First-principles data

RbAgB2Br8 (R-3)
functional: r2SCAN+rVV10
EFG tensor eigenvalue V_zz for Rb: 0.00 ×10²¹ V/m²
EFG tensor eigenvalue V_zz for Ag: -1.24 ×10²¹ V/m²
Ag-site field-gradient asymmetry parameter: 0.00
EFG tensor eigenvalue V_zz for B: -0.129 ×10²¹ V/m²
B-site field-gradient asymmetry parameter: 0.00
B quadrupolar coupling constant C_Q (absolute value): 0.127 MHz

Na₃MnPu₂Se₆ (No. 12)
functional: r2SCAN+rVV10
EFG tensor eigenvalue V_zz for Mn: 0.49 ×10²¹ V/m²
Mn-site field-gradient asymmetry parameter: 0.23
Mn quadrupolar coupling constant C_Q (absolute value): 3.88 MHz
highest Mn NQR frequency: 1.15 MHz

RbAg2NbBr8 (P-1)
functional: r2SCAN+rVV10
EFG tensor eigenvalue V_zz for Rb: -3.19 ×10²¹ V/m²
Rb-site field-gradient asymmetry parameter: 0.39
Rb quadrupolar coupling constant C_Q (absolute value): 10.3 MHz
highest Rb NQR frequency: 5.28 MHz
EFG tensor eigenvalue V_zz for Ag: -6.51 ×10²¹ V/m²
Ag-site field-gradient asymmetry parameter: 0.96

LiPd₅Tl₂ (No. 139)
functional: r²SCAN
EFG tensor eigenvalue V_zz for Li: -0.13 ×10²¹ V/m²
Li-site field-gradient asymmetry parameter: 0.00
Li quadrupolar coupling constant C_Q (absolute value): 0.121 MHz
highest Li NQR frequency: 0.061 MHz
EFG tensor eigenvalue V_zz for Tl: 8.67 ×10²¹ V/m²
Tl-site field-gradient asymmetry parameter: 0.10

La₂YC₆ (No. 12)
functional: r²SCAN
EFG tensor eigenvalue V_zz for La: -16.9 ×10²¹ V/m²
La-site field-gradient asymmetry parameter: 0.27
La quadrupolar coupling constant C_Q (absolute value): 84.2 MHz
highest La NQR frequency: 17.9 MHz
EFG tensor eigenvalue V_zz for Y: -13.5 ×10²¹ V/m²
Y-site field-gradient asymmetry parameter: 0.16

Co₅RuAl₆ (No. 65)
functional: r²SCAN
EFG tensor eigenvalue V_zz for Ru: -1.11 ×10²¹ V/m²
Ru-site field-gradient asymmetry parameter: 0.51
Ru quadrupolar coupling constant C_Q (absolute value): 12.4 MHz
highest Ru NQR frequency: 3.55 MHz

Y₂HfSi₂ (No. 127)
functional: r²SCAN
EFG tensor eigenvalue V_zz for Y: -0.22 ×10²¹ V/m²
Y-site field-gradient asymmetry parameter: 0.83
EFG tensor eigenvalue V_zz for Hf: 16.4 ×10²¹ V/m²
Hf-site field-gradient asymmetry parameter: 0.00
Hf quadrupolar coupling constant C_Q (absolute value): 1339 MHz
highest Hf NQR frequency: 287 MHz

Pd₄Si (No. 65)
functional: r²SCAN
EFG tensor eigenvalue V_zz for Si: 0.68 ×10²¹ V/m²
Si-site field-gradient asymmetry parameter: 0.13